{"compound": "monoclinic CuF6Pd2", "space_group": "No. 14", "method": "r²SCAN+rVV10", "unit cell volume [Å³]": 231.8, "number of atoms in the cell": 18}
{"compound": "VP", "space_group": "I41md", "method": "TPSS", "unit cell volume [Å³]": 105.1, "number of atoms in the cell": 8, "volume per atom [Å³]": 13.14}
{"compound": "trigonal ordered Mg0.25Zn0.75O", "space_group": "No. 156", "method": "MACE-MPA-0+D3(BJ) (machine-learned potential)", "cell volume V [Å³]": 96.64, "number of atoms in the cell": 8}
{"compound": "rhombohedral AlFe3Y2", "space_group": "No. 166", "method": "r2SCAN", "unit cell volume (hexagonal axes) [Å³]": 315.2, "number of atoms in the cell": 18}
{"compound": "Ge2N2O", "space_group": "Cc", "method": "PBEsol", "cell volume (20 atoms) [Å³]": 269.2}
{"compound": "tetragonal Ca2LiNTe", "space_group": "No. 123", "method": "WC", "unit cell volume (Z = 1) [Å³]": 99.76}
{"compound": "monoclinic CMo5N5Nb", "space_group": "No. 6", "method": "PET-MAD-S 1.6 (machine-learned potential)", "unit cell volume (12 atoms) [Å³]": 123.7}
{"compound": "In2Au3Sb5", "space_group": "R3m", "method": "PBEsol", "unit cell volume (hexagonal axes, 30 atoms) [Å³]": 921.8}